Computed values

At the SevenNet-0 (machine-learned potential) level, Pt5Au in P4/mmm (+1.2% biaxial strain in the (001) plane) shows a lowest zone-centre optic mode frequency (negative when imaginary) of 39.87 cm-1.
At the DFT (r2SCAN) level, TiSiO4 (titanium orthosilicate) in Cmmm, #65 (+4.5% shear strain between [010] and [001]) shows a lowest zone-centre optic mode frequency (negative when imaginary) of 151.1 cm-1, a Tr(κL)/3 at 300 K of 26.21 W m⁻¹ K⁻¹ and an average lattice thermal conductivity of the isotopically pure crystal at 300 K of 26.42 W m⁻¹ K⁻¹.
At the DFT (r2SCAN) level, L12 Pd3Sn in Pm-3m (+3.6% biaxial strain in the (001) plane, other dimensions held) shows a lowest zone-centre optic mode frequency (negative when imaginary) of 71.99 cm-1.
At the MACE-MPA-0 (machine-learned potential) level, Mg4ZnCdSe6 in C2/m, #12 shows a lowest zone-centre optic mode frequency (negative when imaginary) of 43.04 cm-1.
At the rVV10 level, InGaS3 in Cmc21, #36 (-3% uniaxial strain along [100]) shows a lowest zone-centre optic mode frequency (negative when imaginary) of 38.63 cm-1.
At the DFT-PBEsol level, CaMgTl2BrCl5 in P1 (at 3 GPa) shows a lowest zone-centre optic mode frequency (negative when imaginary) of 29.73 cm-1, an average ε∞ of 4.061 and a zero-frequency electronic refractive index (directional average) of 2.015.
At the DFT (r2SCAN) level, HfPt in Pmma, #51 shows a lowest zone-centre optic mode frequency (negative when imaginary) of 23.40 cm-1.
At the DFT-PBEsol level, B7NP6 in I-4m2, #119 (-3.6% uniaxial strain along [001]) shows a lowest zone-centre optic mode frequency (negative when imaginary) of 43.48 cm-1.
According to WC, chalcopyrite silver thiogallate in I-42d, #122 (-0.75% uniaxial strain along [001]) has a lowest zone-centre optic mode frequency (negative when imaginary) of 21.64 cm-1.
According to DFT (r2SCAN), CaF2 in Fm-3m (+2.25% shear strain between [001] and [110]) has a lowest zone-centre optic mode frequency (negative when imaginary) of 251.4 cm-1, a Tr(κL)/3 at 300 K of 10.51 W m⁻¹ K⁻¹ and an average lattice thermal conductivity of the isotopically pure crystal at 300 K of 10.57 W m⁻¹ K⁻¹. Experimentally, unstrained CaF2 (Fm-3m) has a thermal conductivity of 9.7 W/(m K).
At the DFT-PBEsol level, Mo2IrRh in P4/mmm, #123 (+2.4% biaxial strain in the (001) plane, other dimensions held) shows a lowest zone-centre optic mode frequency (negative when imaginary) of 106.7 cm-1.
According to DFT (r2SCAN), Ru2RhAl3 in Cmmm, #65 (on the lattice of Ru2NiAl3) has a lowest zone-centre optic mode frequency (negative when imaginary) of 144.7 cm-1.